Computed values

perovskite potassium trifluorozincate in Pm$\bar{3}$m, for T = 300 K / r²SCAN / median phonon mean free path for heat conduction 3.3 nm / v$_{median}$ of heat-carrying phonons 2.8 km s⁻¹ / κ-weighted median phonon relaxation time 1.5 ps
Np$_5$Sr$_5$O$_{18}$ in P$\bar{1}$ / r2SCAN+U / saturation magnetisation μ_0M_s 0.25 T